DFT results

Ce2SiI2 (No. 164)
functional: hybrid DFT (HSE06)
calculated electronic band gap: 0.55 eV